Computed values

paramontroseite vanadium(IV) oxide by r2SCAN+U → site magnetic moment (max.) 0.80 Bohr magnetons, saturation magnetic polarisation Js 0.36 T, energy of the lowest non-ferromagnetic order relative to the ferromagnetic state 8 meV per magnetic atom
Na3ClF2 (space group P-3m1) by RPA@r2SCAN → E_f -2.6 eV/atom